Simulation summary

compound & symmetry & theory & theoretical energy gap [eV] & lab value \\
\hline
Be₂Sn₂AsP₃ & C2 & DFT-HSE06 & 1.48 & - \\
Ga₃Al₂Sb₅ & R3m & r2SCAN+rVV10 & 0.63 & Al0.4Ga0.6Sb (alloy, F-43m): band gap = 1.16 eV (300 K, cast ingot, p-type 8.6e17 to 2.8e18 cm-3, optical) \\
GaIn4As3P2 & R3m & DFT-HSE06 & 0.53 & - \\
NaMn2MoF8 & Cmmm & r2SCAN+U & 3.96 & - \\
GeSb2Te4 & R3m & DFT-HSE06 & 0.40 & - \\
YMg7Ag5 & Imm2 & DFT-r2SCAN & 0.00 & - \\
Rb₂OsO₂Cl₄ & I4/mmm & DFT-HSE06 & 3.20 & - \\
W₃Te₂Se₄ & P6̄m2 & DFT-HSE06 & 1.10 & - \\